Computed values

Q: What does G0W0 from HSE06 give for rhombohedral HgNi3O4 (space group R-3m, rhombohedral)?
A: The least direct gap within one spin by G0W0 from HSE06 is 1.50 eV, the splitting of the conduction edge between the spins by G0W0 from HSE06 is 0.00 eV, the band gap by G0W0 from HSE06 is 1.49 eV and the splitting of the valence edge between the spins by G0W0 from HSE06 is 0.00 eV.